formula	symmetry	system	functional	two-signed Seebeck coefficient at 300 K [μV/K]
LaScPd2Bi2	R3m	temperature: 300, bands: hse06, doping: 20	Boltzmann transport in two models of scattering (r2SCAN's bands fitted to HSE06's, with spin-orbit coupling)	-50